Simulation summary

crystal & symmetry & system & functional & remark & result \\
\hline
lanthanum yttrium oxide (La3YO6) & Ia-3 & Y_{La} defect, under the most favorable growth conditions for the defect & r2SCAN with HSE06 band edges & - & energy of formation for net charge +1 with the electron chemical potential at the VBM -0.39 eV; energy of formation for net charge 0 with the electron chemical potential at the VBM 0.14 eV \\
pyrite-type SiN2 & - & C_{N} defect, chemical potential limit: equilibrium with host decomposition phases & r2SCAN with HSE06 band edges & - & energy of formation for net charge 0 with the electron chemical potential at the VBM 3.14 eV; energy of formation for net charge -1 with the electron chemical potential at the VBM 4.45 eV \\
kesterite Ag2ZnSnTe4 & - & V_{Sn} defect, under the most favorable growth conditions for the defect & r2SCAN+rVV10 with HSE06 band edges & further charges may be stable & energy of formation for net charge +2 with the electron chemical potential at the VBM 1.70 eV; energy of formation for net charge +1 with the electron chemical potential at the VBM 1.94 eV; energy of formation for net charge 0 with the electron chemical potential at the VBM 2.00 eV; energy of formation for net charge -1 with the electron chemical potential at the VBM 2.59 eV; energy of formation for net charge -2 with the electron chemical potential at the VBM 3.33 eV; energy of formation for net charge -3 with the electron chemical potential at the VBM 4.15 eV \\
strontium tellurate (SrTeO4) & Pbcn & Li_{Sr} defect, under the most favorable growth conditions for the defect & r2SCAN with HSE06 band edges & - & energy of formation for net charge +2 with the electron chemical potential at the VBM 2.16 eV; energy of formation for net charge 0 with the electron chemical potential at the VBM 2.38 eV; energy of formation for net charge -1 with the electron chemical potential at the VBM 4.21 eV \\